DFT results

[DFT (r2SCAN)] PtNi8Ca3 in R-3m, No. 166: elastic constant (C11) = 191 GPa, elastic constant (C12) = 89.2 GPa, elastic constant (C13) = 81.4 GPa, elastic constant (C33) = 219 GPa, elastic constant (C44) = 58.1 GPa, elastic constant (C14) = 12.6 GPa
[r2SCAN with HSE06 band edges] La4Al2O9 in P21/c, Si on Al's site, site 4e at 0.15 0.19 0.62, in the growth that favours it most (remark: further charges may be stable): formation energy with Fermi level at valence band top (charge +1) = -4.23 eV
[r2SCAN+rVV10 shifted to the HSE06 gap] Ba6SeS5 in C2/m: onset of direct absorption at 1 per μm = 3.18 eV, calculated onset above band gap = 0.14 eV, onset of direct absorption at 10 per μm = 3.47 eV, direct absorption at 589 nm = 0.00 per μm, efficiency of an ideal solar cell 0.5 μm thick by direct absorption = 2.7 %
[DFT (r2SCAN)] Pd8Ca3Sb in R3m, No. 160: colour CIELAB (L*) = 78, colour CIELAB (a*) = 3, colour CIELAB (b*) = 3, colour CIELAB (C*) = 4
[r2SCAN with HSE06 band edges] alpha-Ti4Bi2O11, bismuth-on-titanium antisite defect, site 8f at 0.15 0.26 0.02, in the growth that favours it most: formation energy with Fermi level in mid gap = 1.88 eV
[hybrid DFT (HSE06)] HfO2 in Pca21, No. 29, molybdenum interstitial migration, polar orthorhombic, q=+2 (remark: If the spin changes on the way, to 2 unpaired electrons, the barrier in r2SCAN could be as low as 2.79 eV; If the spin changes on the way, to 2 unpaired electrons, the barrier in HSE06 could be as low as 2.98 eV): migration barrier (along [1 0 0]) = 3.16 eV
[r2SCAN+rVV10] amorphous Hf47Si31Zr13Mg9 oxide (remark: a learned potential made the glass): density = 6.33 g/cm³
[r2SCAN+SOC] GaHf2N(11-20) surface in R-3m, No. 166, 9.5 Å film: calculated band gap = 0.00 eV
[DFT (r2SCAN)] Pt8InAl2 in C2/m: colour CIELAB (L*) = 82, colour CIELAB (a*) = 0.00, colour CIELAB (b*) = 4, colour CIELAB (C*) = 4
[DFT (r2SCAN)] Tl2Sc2Gd2O in I4/mmm, No. 139: quadrupole coupling size (Sc) = 8.69 MHz, highest NQR line (Sc) = 1.83 MHz, field gradient Vzz (Tl) = 0.75 ×10²¹ V/m², field gradient's asymmetry (Tl) = 0.33, field gradient Vzz (O) = 1.67 ×10²¹ V/m², field gradient's asymmetry (O) = 0.02
[hybrid DFT (HSE06)] Hf2ZnN in R-3m, +2.4% biaxial strain in the (0001) plane: calculated band gap = 0.00 eV
[DFT (r2SCAN)] Zr5Sb3N in P63/mcm, No. 193: states at Fermi level with spin-orbit coupling = 0.63 per eV per atom
[r2SCAN with HSE06 band edges] β-Sb2O3, aluminum substitutional on antimony (remark: further charges may be stable): transition level above valence band (0/-2) = 2.67 eV, transition level below conduction band (0/-2) = 0.52 eV
[DFT (PBEsol)] GaAl3Se6 in Cm, No. 8, +3% biaxial strain in the (001) plane, other dimensions held (remark: doubtful): mean electron effective mass = 0.27 electron masses
[DD-r2SCANH] CdZnTe2 in P-4m2, No. 115, 3 + 3 superlattice: calculated band gap = 2.04 eV
[DFT (r2SCAN)] Cu2PdSc2 in P4/mbm, No. 127: width of hyperbolic range = 0.00 eV, mean interband ε2 from 800 to 2500 nm = 36
[r2SCAN+U] NpCaNaCl6 in P-31c, No. 163: sizes of spin moments (with spin-orbit coupling, Np) = 3.57 μB, net spin moment (with spin-orbit coupling) = 3.88 μB per formula unit
[DFT (PBEsol)] Sn4Cu2Fe in I4/mmm, No. 139: formation energy = 0.15 eV per atom
[r2SCAN+U] YMnGeO5 in P-1, at 600 K: lattice thermal conductivity (a) = 2.0 W/(m K), lattice thermal conductivity (b) = 2.4 W/(m K), lattice thermal conductivity (c) = 2.2 W/(m K)
[r2SCAN + spin-orbit coupling] PbFCl-type BaHBr, holes: Seebeck coefficient at 300 K (doping 1e+18 per cm³) = 529 μV/K, Seebeck coefficient at 300 K (doping 1e+19 per cm³) = 333 μV/K, Seebeck coefficient at 300 K (doping 1e+20 per cm³) = 154 μV/K, Seebeck coefficient at 300 K (doping 1e+21 per cm³) = 50 μV/K
[r2SCAN with HSE06 band edges] KNaLaNbO5 in P4/nmm, Mg on La's site (remark: further charges may be stable): transition level above valence band (0/-1) = 1.61 eV, transition level below conduction band (0/-1) = 3.46 eV
[DFT (r2SCAN)] SnAg9Ca2 in R-3m, No. 166: reflectance (450 nm) = 68 %, reflectance (550 nm) = 72 %, reflectance (633 nm) = 72 %, reflectance (650 nm) = 72 %
[PET-OMAD-S+D3(BJ) (machine-learned potential)] Au2RbAsS4 in I222, No. 23 (remark: doubtful: it relaxed to a cell whose proportions differ from the given one's by over 8%): volume = 23.8 Å³ per atom
[r2SCAN+rVV10] amorphous Si69B31 oxynitride with 34% N (remark: a learned potential made the glass; the cells have voids): longitudinal speed of sound = 6.89 km/s, transverse speed of sound = 3.90 km/s
[DFT (r2SCAN)] TaAmF7 in P21/m, No. 11: energy above hull = 0.0 meV/atom, cohesive energy = 5.50 eV/atom, density = 7.81 g/cm³, formation energy with spin-orbit coupling = -3.658 eV/atom
[DFT (r2SCAN)] Nb8PdGe2Sb4 in I-42m: field gradient Vzz (Sb) = 5.76 ×10²¹ V/m², field gradient's asymmetry (Sb) = 0.36, quadrupole coupling size (Sb) = 75.6 MHz, highest NQR line (Sb) = 22.1 MHz
[DFT (r2SCAN)] BeP2(001) surface in P21/c, No. 14, 6.9 Å film: surface ionization energy = 5.24 eV
[rSCAN] Ni3IrSc2 in R-3m, No. 166: density of states within about 0.2 eV of the Fermi level = 0.912 states/eV per atom
[DFT (r2SCAN)] LaFeAsO in P4/nmm: mean phonon frequency (La) = 134 cm-1, mean phonon frequency (Fe) = 182 cm-1, mean phonon frequency (As) = 160 cm-1, mean phonon frequency (O) = 369 cm-1
[DFT (PBEsol)] Zr2InN in R-3m: formation energy = -1.21 eV per atom
[BLYP] Pt3Fe4Mn in Pm, No. 6, +2% biaxial strain in the (001) plane: density of states within about 0.4 eV of the Fermi level = 0.992 states/eV per atom, largest spin moment on one atom = 2.844 μB
[r2SCAN with HSE06 band edges] Be2TeSe in I-42d, No. 122, selenium interstitial: transition level above valence band (+2/0) = 0.21 eV, transition level below conduction band (+2/0) = 2.75 eV, transition level above valence band (0/-2) = 2.82 eV, transition level below conduction band (0/-2) = 0.13 eV